Simulation summary

Ta4W4CuRu (Cmmm, orthorhombic) by DFT (PBEsol) => cell volume V (Z = 2) 318.2 Å³
diamond-cubic Ge (Fd-3m, cubic) by DFT (PBE) => volume of the unit cell 192.6 Å³, number of atoms in the cell 8
CoW3 (Fm-3m) by AM05 => unit cell volume (16 atoms) 230.8 Å³
Ba2InVO6 (Fm-3m, cubic) by DFT (PBEsol) => unit-cell volume (40 atoms) 527.5 Å³, volume per atom 13.19 Å³